Simulation summary

r²SCAN+U predicts that Cs2VF6 (space group Cmcm) has a unit cell volume of 657.7 Å³ and a number of atoms in the cell of 36.
PBE predicts that VTaN2 (space group Amm2) has a unit cell volume (16 atoms) of 158.3 Å³.